First-principles data

Crystal, Space group, Method, Result
magnesium zirconate, #148, DFT-r2SCAN, unit cell volume (hexagonal axes) 348.3 Å³; number of atoms in the cell 30
Sn, Cmcm, DFT-PBEsol, unit cell volume (24 atoms) 904.0 Å³; volume per atom 37.67 Å³
Pb₄HgS₅, #166, PET-MAD-S 1.6 (machine-learned potential), "unit cell volume (hexagonal axes, Z = 3) 767.4 Å³"
YNb₂Ru₃, #123, MACE-MPA-0 (machine-learned potential), unit cell volume (Z = 1) 105.3 Å³
Ti₃CuAl₂, #10, SevenNet-l3i5 (machine-learned potential), unit cell volume 92.98 Å³; number of atoms in the cell 6
rhombohedral bismuth(III) telluride, -, SevenNet-0+D3(BJ) (machine-learned potential), unit cell volume (hexagonal axes) 502.4 Å³; number of atoms in the cell 15; volume per atom 33.49 Å³
Sn₂CSi, #160, PET-OMAD-S (machine-learned potential), unit cell volume (hexagonal axes) 250.1 Å³; number of formula units Z 3
AlB2-type niobium diboride, -, MS2, unit cell volume (3 atoms) 27.51 Å³
CdSiPAs, #24, DFT-PBEsol, unit cell volume 356.7 Å³; number of formula units Z 4
VCr₃B₂, #42, vdW-DF3-opt2, unit cell volume (Z = 4) 228.8 Å³
VCu3, Fm-3m, DFT-PBEsol, unit cell volume 188.3 Å³; number of atoms in the cell 16
Cr₄AgZnO₈, #216, DFT-r2SCAN, unit cell volume (56 atoms) 604.8 Å³; volume per atom 10.80 Å³
lithium metaplumbate, #15, r2SCAN+rVV10, unit cell volume (Z = 4) 297.7 Å³; volume per atom 12.40 Å³
VFeF₆, #148, MACE-MPA-0 (machine-learned potential), "unit cell volume (hexagonal axes, 24 atoms) 360.1 Å³"
BaY₂ZnO₅, #62, r2SCAN+rVV10, unit cell volume 492.5 Å³; number of formula units Z 4
K₂Mg(SeO₃)₂, #166, r2SCAN+rVV10, unit cell volume (hexagonal axes) 480.8 Å³; number of formula units Z 3; volume per atom 14.57 Å³